compound & symmetry & theory & remark & formation energy from the elements [eV atom⁻¹] \\
\hline
BeCu₂I₄ & I-42m & PBEsol & - & -0.49 \\
Ge4S7O & Cm & MACE-MPA-0 (machine-learned potential) & doubtful: it includes the strain energy of another functional's geometry & -0.30 \\
LiMgCd & Cmcm & r2SCAN & - & -0.20 \\
Fe₆Sn₂₃ & Fm-3m & r2SCAN & - & 0.24 \\
Ta₂NbW₂V₄ & C2/m & PBEsol & - & 0.00 \\
stannite copper cadmium tin selenide & - & r2SCAN & - & -0.45 \\
Rh₂Ag₃AuZn₆ & I4mm & PET-OMAD-S (machine-learned potential) & - & -0.25 \\
Mg₂PdSn & P6₃/mmc & r2SCAN & - & -0.45 \\
Zn₄MnS₅ & P3m1 & r2SCAN & - & -1.00 \\
VPdCuP₂ & P2₁/m & r2SCAN+rVV10 & - & -0.40 \\
MnSnSe4 & C2/m & r2SCAN+rVV10 & - & -0.52 \\
TiTa₃C₂ & C2/m & r2SCAN & - & -0.74 \\